Computed values

tetragonal SiS2 [I-42d, no. 122], negative charge carriers (e⁻); r2SCAN + spin-orbit coupling; maximum power factor divided by relaxation time at room temperature with a Seebeck coefficient magnitude of at least 100 μV/K: 9.4 ×10¹⁰ W/(m K² s)